Zr3Mn3Sn2 in P-6m2, No. 187
functional: PBE
unit cell volume (8 atoms): 153.9 Å³
volume per atom: 19.24 Å³

CdHgS2 in Cm, No. 8
functional: Stillinger-Weber (force field)
volume of the conventional unit cell: 399.7 Å³
number of formula units Z: 4